When CuAlI$_4$ (space group I$\bar{4}$, #82) (start: HSE06) is calculated with G0W0@HSE06, the least direct gap by G0W0 from HSE06 is 4.47 eV and the excess of the least direct gap over the band gap by G0W0 from HSE06 is 0.00 eV.